We ran GGA-PBEsol on YWAs₃ [P2₁/m, No. 11] ((001) in-plane biaxial strain of -0.5%) and found that its energy relative to the unstrained structure is 0.281 meV/atom and its average in-plane stress (σxx + σyy)/2 (tensile > 0) is -0.272 GPa.
When Ba₂MgSn [Fm-3m, No. 225] is calculated with r²SCAN, the elastic stiffness constant C11 is 35.1 GPa, the elastic stiffness constant C12 is 18.3 GPa and the elastic stiffness constant C44 is 22.9 GPa.
When Hf₆AgC₄S₄ [P2/m, No. 10] is calculated with r²SCAN, the crystal density is 9.31 g/cm³, the energy relative to competing phases is 59 meV/atom, the cohesive energy is 6.80 eV per atom and the total density of states (TDOS) at EF is 0.13 per eV per atom.
We ran GGA-PBEsol on MnReFe₄Al₆ [C2/m, No. 12] and found that its net spin moment is 0.5 μB per atom.
When 2H-CuFeO₂ [P6₃/mmc, No. 194] is calculated with r²SCAN+U, the Cu RMS displacement per axis at 298 K is 0.111 Å, the Fe RMS displacement per axis at 298 K is 0.073 Å and the O RMS displacement per axis at 298 K is 0.075 Å.
When ZnIn₂SiAs₄ [I-42m, No. 121] is calculated with r²SCAN, the K0 is 65 GPa.
When As5P3 [P1] is calculated with vdW-DF2, the average electron effective mass is 0.25 m_e.
When Cr2Co3Zn [P4/mmm] is calculated with r²SCAN, the volume per atom is 11 Å3/atom.
We ran r²SCAN on WMn₄Al [F-43m, No. 216] and found that its elastic stiffness constant C11 is 281 GPa, its elastic stiffness constant C12 is 103 GPa and its elastic stiffness constant C44 is 105 GPa.
We ran HSE on CsNaBi₂Ti₄O₁₂ [Amm2, No. 38] and found that its theoretical bandgap energy is 4.2 eV.
We ran GGA-PBEsol on GeSi₈C [R3m, No. 160] ((10-10) in-plane biaxial strain of +0.5%) and found that its minimum optical phonon frequency ω_min at the Γ point (imaginary modes negative) is 68.21 1/cm.
We ran r²SCAN on amorphous Zr₆₇W₂₈Si₅ (remark: a learned potential made the glass; not converged) and found that its thermopower at room temperature is 2.6 μV/K.
When Nb₂BAs [P6₃/mmc, No. 194] is calculated with r²SCAN, the CIELAB lightness L* is 73, the a* value is 3, the CIELAB b* (+ yellow, − blue) is -1 and the CIE 1976 a,b chroma is 3.
We ran r²SCAN on LaPtSn [P-62m] and found that its mean net atomic charge of La from Bader analysis is 1.52 e, its mean net atomic charge of Pt from Bader analysis is -1.52 e and its mean net atomic charge of Sn from Bader analysis is 0.00 e.
We ran r²SCAN on Ba2GeO4 [P21/c] and found that its shear modulus is 33.6 GPa, its Young modulus is 86.8 GPa, its Poisson coefficient is 0.29, its crystal density is 5.72 g/cm³, its bulk modulus under hydrostatic loading is 68.1 GPa and its universal elastic anisotropy (AU) is 0.42. When Ba2GeO4 (orthorhombic, Pnma) is measured, the density is 5.71 g/cm³.
We ran HSE on n-type carriers in TlTbS₂ [R-3m, No. 166] and found that its Seebeck coefficient α for a doping density of 1e+18/cm³ at room temperature is -604 μV/K, its Seebeck coefficient α for a doping density of 1e+19/cm³ at room temperature is -406 μV/K, its Seebeck coefficient α for a doping density of 1e+20/cm³ at room temperature is -209 μV/K and its Seebeck coefficient α for a doping density of 1e+21/cm³ at room temperature is -77 μV/K.